First-principles data

Q: What does r2SCAN with spin–orbit coupling give for NiPdPt2 intermetallic (No. 123)?
A: The magnetic hardness parameter is 3.43, the bound on the energy product is 34 kJ/m³ and the spin magnetisation is 0.42 T.

Q: What does r2SCAN with spin–orbit coupling give for Mn3Sn2Ge (P6/mmm)?
A: The magnetic hardness parameter is 0.92, the bound on the energy product is 132 kJ/m³ and the spin magnetisation is 0.82 T.